First-principles data

At the r2SCAN+rVV10 level, SbVSe4 (P-6m2) shows a unit cell volume (6 atoms) of 140.6 Å³.
According to PBEsol, Cu5Cl4Br (I4/mmm) has a unit cell volume of 325.0 Å³ and a number of atoms in the cell of 20.
At the HSEsol level, GaAuZr (F-43m) shows a unit cell volume (Z = 4) of 239.3 Å³.
According to MS-PBEl, Nb2ZrSi2C5 (P3m1) has a unit cell volume (Z = 1) of 131.0 Å³.
According to r2SCAN, beryllium nitride (Be3N2) (R-3m) has a unit cell volume (hexagonal axes) of 240.0 Å³ and a number of formula units Z of 6.
At the PBEsol level, Rh3IrTi4As4 (P-43m) shows a unit cell volume of 198.9 Å³, a number of atoms in the cell of 12 and a volume per atom of 16.58 Å³.
At the LDA level, wurtzite indium(III) arsenide shows a unit cell volume (Z = 2) of 109.9 Å³ and a volume per atom of 27.46 Å³.
At the r2SCAN+rVV10 level, GeAs2Te4 (R-3m) shows a unit cell volume (hexagonal axes) of 578.8 Å³ and a number of formula units Z of 3.